DFT results

Compound & Symmetry & Method & Remark & Result \\
\hline
trigonal MoHf2SiC4 & P3m1, No. 156 & optB88-vdW & - & unit cell volume (8 atoms) 110.4 Å³; volume per atom 13.80 Å³ \\
monoclinic CaGeSiO5 & C2/c, No. 15 & HSE06 & - & unit cell volume 346.9 Å³; number of atoms in the cell 32 \\
monoclinic WMoOF8 & Cm, No. 8 & vdW-DF-C09 & - & unit cell volume 325.3 Å³; number of formula units Z 2 \\
cubic Mn3BaRb4F12 & Im-3m, No. 229 & r2SCAN+U & - & unit cell volume (40 atoms) 702.8 Å³ \\
tetragonal Ga2Cd & I4/mmm, No. 139 & OFR2 & - & unit cell volume 113.6 Å³; number of formula units Z 2 \\
tetragonal MgK2F4 & I4/mmm, No. 139 & PBE & - & unit cell volume 217.0 Å³; number of atoms in the cell 14 \\
monoclinic MoSiO5 & P2_1/c, No. 14 & r2SCAN+rVV10 & - & unit cell volume 732.5 Å³; number of formula units Z 8 \\
monoclinic Sr2Ca2Pb2P2BiSb & Cm, No. 8 & PBEsol & - & unit cell volume 629.1 Å³; number of formula units Z 2 \\
orthorhombic Ca4TeSF4 & Cmmm, No. 65 & PBEsol & doubtful: it relaxed to a cell whose proportions differ from the given one's by over 8% & unit cell volume 354.8 Å³; number of atoms in the cell 20; volume per atom 17.74 Å³ \\
monoclinic Ga3InAl2N6 & C2/m, No. 12 & r2SCAN+D3(BJ) & - & unit cell volume (Z = 2) 227.9 Å³ \\
rhombohedral Sr2N & R-3m, No. 166 & PBE & - & unit cell volume (hexagonal axes) 268.4 Å³; number of formula units Z 3 \\
orthorhombic Zn2MgSrF8 & Cmmm, No. 65 & PET-MAD-S 1.6 (machine-learned potential) & - & unit cell volume 312.7 Å³; number of formula units Z 2 \\
InAlSb2 & P3m1 & PBEsol & - & unit cell volume 127.4 Å³; number of formula units Z 1 \\
hexagonal Hf4Si2AsS & P-6m2, No. 187 & LDA & - & unit cell volume 144.6 Å³; number of atoms in the cell 8 \\
rhombohedral HfCuF6 & R-3, No. 148 & r²SCAN & doubtful & unit cell volume (hexagonal axes) 380.1 Å³; number of formula units Z 3 \\
orthorhombic Ga3AgBa2 & Fmmm, No. 69 & r²SCAN & - & unit cell volume (Z = 8) 1404 Å³ \\
Cs2SeS2 & Cmc21 & r²SCAN & - & unit cell volume (20 atoms) 716.0 Å³ \\
monoclinic Ba6Ge2I3Cl & C2/m, No. 12 & r2SCAN+rVV10 & - & unit cell volume 992.6 Å³; number of atoms in the cell 24 \\
LiLu3Mg2Ga3 & Amm2 & r²SCAN & - & unit cell volume 372.1 Å³; number of atoms in the cell 18 \\
LaIrPtSi2 & P4/nmm & PET-OMAD-S (machine-learned potential) & - & unit cell volume 175.1 Å³; number of formula units Z 2 \\
monoclinic GaAlIn2P2Sb2 & Cm, No. 8 & HSE06 & - & unit cell volume 434.1 Å³; number of atoms in the cell 16 \\
monoclinic LiGeSbO5 & Cc, No. 9 & r2SCAN+rVV10 & - & unit cell volume (Z = 4) 382.4 Å³; volume per atom 11.95 Å³ \\
orthorhombic Cu14NiSi & Amm2, No. 38 & r²SCAN & - & unit cell volume (32 atoms) 363.8 Å³ \\
cubic MnLa4Mg & F-43m, No. 216 & PBE & - & unit cell volume (Z = 16) 2964 Å³ \\
orthorhombic Ag2La2O5 & Pbam, No. 55 & r²SCAN & - & unit cell volume (18 atoms) 254.5 Å³ \\
beta-Si3N4 & - & PBEsol & - & unit cell volume (14 atoms) 146.7 Å³; volume per atom 10.48 Å³ \\
tetragonal Cu2BaP2 & P4/nmm, No. 129 & PET-OMat-S (machine-learned potential) & - & unit cell volume (10 atoms) 184.3 Å³ \\
Sr2H2BrCl & P4mm & WC & - & unit cell volume 120.4 Å³; number of atoms in the cell 6 \\
orthorhombic IrZr & Cmcm, No. 63 & PET-OMat-S (machine-learned potential) & - & unit cell volume 286.9 Å³; number of formula units Z 8 \\
CrAl3 & P63/mmc & r²SCAN & doubtful & unit cell volume (Z = 2) 118.9 Å³ \\
monoclinic PdGd2Ge2 & C2/m, No. 12 & r²SCAN & - & unit cell volume (Z = 4) 426.4 Å³; volume per atom 21.32 Å³ \\
monoclinic KSb2 & C2/m, No. 12 & r²SCAN & - & unit cell volume (Z = 2) 224.1 Å³ \\